{"formula": "Ti2Fe3Co3", "sg": "P-6m2, hexagonal", "xc": "r²SCAN", "mean atomic volume [Å³/atom]": 12.3}
{"formula": "CoH10As4O16", "sg": "P-1, triclinic", "xc": "r2SCAN+U+rVV10", "convex hull distance ΔE_hull [meV atom⁻¹]": 16, "ρ [g/cm3]": 3.28}
{"formula": "MoP2 (111)/Zn (0001)", "xc": "r2SCAN+rVV10", "work per unit area to separate the interface into two free surfaces [J m-2]": 1.55, "minimum atom–atom distance between film and substrate [Å]": 2.39, "work function difference (MoP2 minus Zn) [eV]": 0.58}
{"formula": "BaC2O5", "sg": "Cm, monoclinic", "xc": "HSE06", "ε_inf": 2.45, "frequency of the softest optical mode at the Brillouin-zone center [cm⁻¹]": 46, "ω_max(Γ) with LO–TO splitting [cm⁻¹]": 1863}
{"formula": "TbScO3", "sg": "Pnma", "xc": "r²SCAN", "remark": "4f levels left out", "band gap pressure coefficient [meV/GPa]": 9.7, "calculated band gap volume deformation potential [eV]": -1.72, "calculated dE_g^dir/d ln V [eV]": -1.72, "bulk modulus [GPa]": 178}
{"formula": "Zr9S2 (001)/TiTe2 (0001)", "xc": "r2SCAN+rVV10", "work per unit area to separate the interface into two free surfaces [J m-2]": 1.87, "minimum atom–atom distance between film and substrate [Å]": 2.80, "work function difference (Zr9S2 minus TiTe2) [eV]": -1.37}
{"formula": "Y2IrNi", "sg": "Amm2", "case": "(110) surface, 8.4 Å film", "xc": "HSE12", "calculated band-gap energy [eV]": 0.00}
{"formula": "Cr3FeCo4", "sg": "P21/m", "xc": "PBEsol", "formation enthalpy [eV atom⁻¹]": -0.02}
{"formula": "MgHg2Se3", "sg": "Cmc21", "xc": "evGW0@r2SCAN", "calculated band-gap energy [eV]": 1.06}
{"formula": "CaMg3Cu8", "sg": "R3m", "xc": "r²SCAN", "interband ε2 at 0.5 eV": 156, "interband ε2 at 0.75 eV": 55, "interband ε2 at 1 eV": 25, "interband ε2 at 1.25 eV": 16, "interband ε2 at 1.5 eV": 13, "interband ε2 at 2 eV": 8.9}
{"formula": "GaCrMoO6", "sg": "P4_2nm, tetragonal", "case": "300 K", "xc": "r2SCAN+U", "frequency below which phonons contribute 50% of κL in 100 nm grains [cm⁻¹]": 115, "frequency below which phonons contribute 90% of κL in 100 nm grains [cm⁻¹]": 260}
{"formula": "SrEuH2Cl2", "sg": "P4mm, tetragonal", "xc": "r²SCAN", "mean atomic volume [Å³/atom]": 19.1}
{"formula": "SrIr2Ge2", "sg": "I4/mmm", "case": "(105) surface", "xc": "r²SCAN", "specific surface energy [J m-2]": 1.17}
{"formula": "Cs2Na2HgAs2", "sg": "R-3m, rhombohedral", "xc": "LDA", "electron band mass [m₀]": 0.27}
{"formula": "NiIr", "sg": "P4/mmm, tetragonal", "xc": "r²SCAN", "interband ε2 at 0.5 eV": 227, "interband ε2 at 0.75 eV": 141, "interband ε2 at 1 eV": 93, "interband ε2 at 1.25 eV": 58, "interband ε2 at 1.5 eV": 41, "interband ε2 at 2 eV": 28}
{"formula": "SrMg4Ga2", "sg": "Cmmm, orthorhombic", "xc": "r²SCAN", "electric field gradient Vzz at Sr [×10²¹ V/m²]": 2.19, "η of the EFG at Sr": 0.08, "magnitude of the Sr quadrupole coupling constant [MHz]": 16.2, "highest-frequency Sr NQR line [MHz]": 2.69, "electric field gradient Vzz at Ga [×10²¹ V/m²]": 1.73, "η of the EFG at Ga": 0.13}
{"formula": "TiZr2Si2", "sg": "P4/mbm, tetragonal", "xc": "PET-MAD-S 1.6 (machine-learned potential)", "lowest zone-center optical phonon frequency (negative if imaginary) [cm⁻¹]": 139.2}
{"formula": "Rb2LiVBr6", "sg": "C2/m, monoclinic", "xc": "r2SCAN+U+rVV10", "mean atomic volume [Å³/atom]": 29.3}
{"formula": "NaInO2", "sg": "R-3m, rhombohedral", "case": "600 K", "xc": "r²SCAN", "frequency below which phonons contribute 50% of κL in 100 nm grains [cm⁻¹]": 111, "frequency below which phonons contribute 90% of κL in 100 nm grains [cm⁻¹]": 215}
{"formula": "Lu2HgSiO6", "sg": "C2/c, monoclinic", "xc": "r2SCAN+rVV10", "mean atomic volume [Å³/atom]": 13.3}
{"formula": "Ca3In3Al", "sg": "C2/m, monoclinic", "xc": "r²SCAN", "electric field gradient Vzz at Al [×10²¹ V/m²]": 1.16, "η of the EFG at Al": 0.02, "magnitude of the Al quadrupole coupling constant [MHz]": 4.13, "highest-frequency Al NQR line [MHz]": 1.24}
{"formula": "CeAgGe", "sg": "P6_3mc, hexagonal", "xc": "r²SCAN", "effective mass of electrons in the (001) plane [m₀]": 0.83, "effective electron mass in the c direction [m₀]": 0.90}
{"formula": "BiCuF5", "sg": "C2/c", "xc": "HSE06", "calculated smallest valence-to-conduction band separation at the same k-point [eV]": 4.54, "calculated band gap with SOC [eV]": 4.45}
{"formula": "stannite CuZn2InSe4", "xc": "r²SCAN", "average vibrational frequency of the copper atoms [cm⁻¹]": 117, "average vibrational frequency of the zinc atoms [cm⁻¹]": 142, "average vibrational frequency of the indium atoms [cm⁻¹]": 126, "average vibrational frequency of the selenium atoms [cm⁻¹]": 158}